With PBEsol+DMFT at 600 K with a fixed double counting, paramagnetic, we obtain for GeNiP in P2₁/c a paramagnetic DMFT band gap of 0.0 eV, a m*/m_band (DMFT) of 1.09, a γ per formula unit (DMFT) of 1.0 mJ/(mol K²), a DMFT instantaneous local magnetic moment of 1.016 μB and a long-time μ_loc (DMFT) of 0.02 μB.
With r2SCAN+DMFT at 600 K with a fixed double counting, paramagnetic, we obtain for AsMnTi in P-62m (double counting: fixed, bands: r2scan, kelvin: 600) a paramagnetic DMFT band gap of 0.0 eV, a long-time μ_loc (DMFT) of 1.10 μB and a DMFT instantaneous local magnetic moment of 2.24 μB.
With r2SCAN+DMFT at 600 K with a fixed double counting, paramagnetic, we obtain for Li₈LuScTe₁₃Ti₄ in P3m1 a paramagnetic DMFT band gap of 0.0 eV, a largest DMFT instantaneous local moment m_inst along the spin quantisation axis of 1.82 μB and a largest long-lived local moment along one axis in paramagnetic DMFT of 1.25 μB.
With PBEsol+DMFT at 600 K with a fixed double counting, paramagnetic, we obtain for GeMn₅ in Cmmm a paramagnetic DMFT band gap of 0.0 eV, a largest DMFT instantaneous local moment m_inst along the spin quantisation axis of 3.40 μB and a largest long-lived local moment along one axis in paramagnetic DMFT of 3.14 μB.
Calculations on H₂NiPd₆Tl in P4/mmm (double counting: fixed, bands: r2scan, kelvin: 600) with r2SCAN+DMFT at 600 K with a fixed double counting, paramagnetic yield a paramagnetic DMFT band gap of 0.0 eV, a largest long-lived local moment along one axis in paramagnetic DMFT of 0.75 μB and a largest DMFT instantaneous local moment m_inst along the spin quantisation axis of 1.06 μB.
Calculations on AlMn₉Nb₃Sc₂ in Imma (u: 8.0, j: 1.01, double counting: fixed, bands: r2scan, kelvin: 800) with r2SCAN+DMFT at 800 K with U = 8 eV, J = 1.01 eV and a fixed double counting, paramagnetic yield a paramagnetic DMFT band gap of 0.0 eV, a largest long-lived local moment along one axis in paramagnetic DMFT of 1.41 μB and a largest DMFT instantaneous local moment m_inst along the spin quantisation axis of 2.52 μB.
With PBEsol+DMFT at 600 K with a fixed double counting, paramagnetic, we obtain for CoErSi in Pnma (remark: 4f levels left out; 4f moments left out) a paramagnetic DMFT band gap of 0.0 eV, a m*/m_band (DMFT) of 1.27, a γ per formula unit (DMFT) of 6.7 mJ/(mol K²), a largest DMFT instantaneous local moment m_inst along the spin quantisation axis of 1.43 μB and a largest long-lived local moment along one axis in paramagnetic DMFT of 0.20 μB.
With PBEsol+DMFT at 600 K with a fixed double counting, paramagnetic, we obtain for MnCo3Ga4 in P4/mmm a paramagnetic DMFT band gap of 0.0 eV, a largest DMFT instantaneous local moment m_inst along the spin quantisation axis of 3.01 μB and a largest long-lived local moment along one axis in paramagnetic DMFT of 2.58 μB.
With r2SCAN+DMFT at 600 K, paramagnetic, we obtain for N₈Ti₅V₂ in C2/m (double counting: following, bands: r2scan, kelvin: 600) a paramagnetic DMFT band gap of 0.0 eV.
With PBEsol+DMFT at 600 K with a fixed double counting, paramagnetic, we obtain for MnNbSi in Pnma (double counting: fixed, bands: pbesol, kelvin: 600) a paramagnetic DMFT band gap of 0.0 eV, a largest long-lived local moment along one axis in paramagnetic DMFT of 1.82 μB and a largest DMFT instantaneous local moment m_inst along the spin quantisation axis of 2.54 μB.
With PBEsol+DMFT at 600 K with a fixed double counting, paramagnetic, we obtain for BNi₂Pd₆ in Fm-3m (double counting: fixed, bands: pbesol, kelvin: 600) a paramagnetic DMFT band gap of 0.0 eV, a largest long-lived local moment along one axis in paramagnetic DMFT of 0.80 μB and a largest DMFT instantaneous local moment m_inst along the spin quantisation axis of 1.08 μB.
With PBEsol+DMFT at 600 K with J = 0.4 eV, paramagnetic, we obtain for Cr₂IrO₆ in P4₂/mnm (j: 0.4, double counting: following, bands: pbesol, kelvin: 600) a paramagnetic DMFT band gap of 0.0 eV, a largest long-lived local moment along one axis in paramagnetic DMFT of 2.05 μB and a largest DMFT instantaneous local moment m_inst along the spin quantisation axis of 2.47 μB.